Within PET-OMat-S (machine-learned potential), cubic LiMgHgP in F-43m, cubic is found to have a frequency of the lowest Γ-point optical mode (negative values denote imaginary frequencies) of 81.44 cm⁻¹.

hexagonal ScAgGa in P-6m2, hexagonal (uniaxially strained by +1.5% along [1-100]) was studied in LDA, where its frequency of the lowest Γ-point optical mode (negative values denote imaginary frequencies) equals 92.96 cm⁻¹.

orthorhombic TaCuAl in Imma, orthorhombic was studied in EAM (force field) (remark: doubtful: it relaxed to a cell whose proportions differ from the given one's by over 8%), where its frequency of the lowest Γ-point optical mode (negative values denote imaginary frequencies) equals -51.65 cm⁻¹.

tetragonal Ni₂AuCu in P4/mmm, tetragonal was studied in EAM (force field), where its frequency of the lowest Γ-point optical mode (negative values denote imaginary frequencies) equals 123.9 cm⁻¹.

Within SevenNet-0+D3(BJ) (machine-learned potential), orthorhombic CuSiO₃ in Pmma, orthorhombic ((001)-plane biaxial strain: +1%) (remark: not the ground state) is found to have a frequency of the lowest Γ-point optical mode (negative values denote imaginary frequencies) of 53.81 cm⁻¹.

rhombohedral AgSnBi in R-3m, rhombohedral was studied in PBEsol, where its frequency of the lowest Γ-point optical mode (negative values denote imaginary frequencies) equals 37.09 cm⁻¹.

RbMg4Sb3 in P4/mmm (at 4 GPa) was studied in PBEsol, where its frequency of the lowest Γ-point optical mode (negative values denote imaginary frequencies) equals 64.87 cm⁻¹.

VW2S4 in C2/m was studied in r²SCAN, where its frequency of the lowest Γ-point optical mode (negative values denote imaginary frequencies) equals 141.9 cm⁻¹.

Within r²SCAN, tetragonal Ga₃P₂Sb in I-4m2, tetragonal (at 1.5 gigapascals) is found to have a frequency of the lowest Γ-point optical mode (negative values denote imaginary frequencies) of 71.53 cm⁻¹, a lattice thermal conductivity (κ_xx + κ_yy + κ_zz)/3 at 300 K of 29.28 W/m·K, a κ_L perpendicular to c at 300 K of 33.30 W/m·K and a lattice thermal conductivity (κ_xx + κ_yy + κ_zz)/3 at 300 K with one isotope per element of 30.54 W/m·K.

Within r²SCAN, AlBP2 in P3m1 (at 1.5 GPa) is found to have a frequency of the lowest Γ-point optical mode (negative values denote imaginary frequencies) of 136.1 cm⁻¹, a lattice thermal conductivity (κ_xx + κ_yy + κ_zz)/3 at 300 K of 64.52 W/m·K, a κ_L perpendicular to c at 300 K of 65.92 W/m·K, a lattice thermal conductivity parallel to c (300 K) of 61.72 W/m·K and a lattice thermal conductivity (κ_xx + κ_yy + κ_zz)/3 at 300 K with one isotope per element of 65.49 W/m·K.

When AuSn (P63/mmc) is measured, the resistivity is 10 μΩ cm (nickel arsenide structure, 298 K, approximate) and the resistivity is 11.1 μΩ cm (298 K). Within r²SCAN, delta-AuSn in P63/mmc is found to have a frequency of the lowest Γ-point optical mode (negative values denote imaginary frequencies) of 48.96 cm⁻¹, a phonon resistivity ρ_ph perpendicular to c at T = 300 K of 10.78 μΩ cm, a phonon-induced electrical resistivity in the c direction at 300 K of 14.86 μΩ cm, an electron-phonon coupling strength λ of 0.541 and an electron MFP at 300 K of 9.763 nm.

Within PBEsol, rhombohedral ordered In₀.₂Al₀.₈P₀.₂As₀.₈ in R3m, rhombohedral (uniaxially strained by -0.75% along [0001]) is found to have a frequency of the lowest Γ-point optical mode (negative values denote imaginary frequencies) of 39.25 cm⁻¹.

rhombohedral Na₂LiAg₃C₆ in R32, rhombohedral (uniaxially strained by +0.75% along [11-20]) was studied in PBEsol, where its frequency of the lowest Γ-point optical mode (negative values denote imaginary frequencies) equals 33.40 cm⁻¹, its ⟨ε_∞⟩ equals 3.839 and its directionally averaged long-wavelength refractive index equals 1.959.

tetragonal Co₅Ga₄Ge in P4/mmm, tetragonal was studied in PBEsol, where its frequency of the lowest Γ-point optical mode (negative values denote imaginary frequencies) equals 63.92 cm⁻¹.

Within PBEsol, hexagonal InBiO₂ in P6₃/mmc, hexagonal ((11-20)-plane biaxial strain: -2.4%) is found to have a frequency of the lowest Γ-point optical mode (negative values denote imaginary frequencies) of 29.08 cm⁻¹.

Within HSE03, Ta4Cr in R-3m is found to have a frequency of the lowest Γ-point optical mode (negative values denote imaginary frequencies) of 123.9 cm⁻¹.

Within HISS, tetragonal ZrNbAs in I4/mmm, tetragonal ((001)-plane biaxial strain: +1.6%) is found to have a frequency of the lowest Γ-point optical mode (negative values denote imaginary frequencies) of 114.3 cm⁻¹.

monoclinic CaAuInGa in C2/m, monoclinic (at 1.5 gigapascals) was studied in PBEsol, where its frequency of the lowest Γ-point optical mode (negative values denote imaginary frequencies) equals 65.88 cm⁻¹.

rhombohedral Sb₂GaP₃ in R3, rhombohedral (using the In₂GaP₃ cell parameters) was studied in PET-OMat-S (machine-learned potential), where its frequency of the lowest Γ-point optical mode (negative values denote imaginary frequencies) equals -48.94 cm⁻¹.

rhombohedral ordered SnS₁.₇₅Te₀.₂₅ in R3m, rhombohedral was studied in r²SCAN, where its frequency of the lowest Γ-point optical mode (negative values denote imaginary frequencies) equals 58.29 cm⁻¹.

Within rVV10, monoclinic Ga₂AlTe₃ in C2/m, monoclinic (+2.4% strain along the [010] axis, no transverse cell relaxation) is found to have a frequency of the lowest Γ-point optical mode (negative values denote imaginary frequencies) of 39.52 cm⁻¹.

Within r2SCAN+rVV10, MoO₃-II in P2₁/m, monoclinic is found to have a frequency of the lowest Γ-point optical mode (negative values denote imaginary frequencies) of 99.22 cm⁻¹.

Within HSE06, tetragonal Ir₂CdGa in P4/mmm, tetragonal is found to have a frequency of the lowest Γ-point optical mode (negative values denote imaginary frequencies) of 95.97 cm⁻¹.

hexagonal ZrSSe in P6₃mc, hexagonal was studied in rVV10, where its frequency of the lowest Γ-point optical mode (negative values denote imaginary frequencies) equals 20.70 cm⁻¹.

trigonal Ga₂AlAs₃ in P31m, trigonal was studied in PET-OMat-S (machine-learned potential), where its frequency of the lowest Γ-point optical mode (negative values denote imaginary frequencies) equals 59.13 cm⁻¹, its lattice thermal conductivity (κ_xx + κ_yy + κ_zz)/3 at 300 K equals 25.07 W/m·K, its κ_L perpendicular to c at 300 K equals 25.32 W/m·K, its lattice thermal conductivity parallel to c (300 K) equals 24.59 W/m·K and its lattice thermal conductivity (κ_xx + κ_yy + κ_zz)/3 at 300 K with one isotope per element equals 25.42 W/m·K.

hexagonal YAu₂In in P6₃/mmc, hexagonal was studied in MACE-MPA-0 (machine-learned potential), where its frequency of the lowest Γ-point optical mode (negative values denote imaginary frequencies) equals 37.77 cm⁻¹.

Within HSE06, tetragonal Y₂CuAl in P4/mmm, tetragonal is found to have a frequency of the lowest Γ-point optical mode (negative values denote imaginary frequencies) of 104.1 cm⁻¹.

delafossite CuGaO₂ in R-3m, rhombohedral (at 7.5 gigapascals) was studied in r²SCAN, where its frequency of the lowest Γ-point optical mode (negative values denote imaginary frequencies) equals 131.3 cm⁻¹, its ⟨ε_∞⟩ equals 5.551, its directionally averaged long-wavelength refractive index equals 2.356 and its birefringence (n_e − n_o) equals -0.335.

tetragonal CaScTaPt₂ in I-4m2, tetragonal was studied in PBEsol, where its frequency of the lowest Γ-point optical mode (negative values denote imaginary frequencies) equals 109.6 cm⁻¹, its phonon resistivity ρ_ph perpendicular to c at T = 300 K equals 28.20 μΩ cm, its phonon-induced electrical resistivity in the c direction at 300 K equals 34.20 μΩ cm, its electron-phonon coupling strength λ equals 0.246 and its electron MFP at 300 K equals 9.817 nm.

Within MACE-MPA-0 (machine-learned potential), orthorhombic MnCoPtNi in Pmmm, orthorhombic ((001)-plane biaxial strain: -1.5%) is found to have a frequency of the lowest Γ-point optical mode (negative values denote imaginary frequencies) of 145.0 cm⁻¹.

Within SevenNet-l3i5 (machine-learned potential), tetragonal KBiF₄ in I4₁/amd, tetragonal is found to have a frequency of the lowest Γ-point optical mode (negative values denote imaginary frequencies) of -74.09 cm⁻¹.

rhombohedral ordered Cd₀.₂₅Zn₀.₇₅S₀.₅Se₀.₅ in R3m, rhombohedral (using the MgZn₃S₂Se₂ cell parameters) was studied in PBEsol, where its frequency of the lowest Γ-point optical mode (negative values denote imaginary frequencies) equals 31.88 cm⁻¹.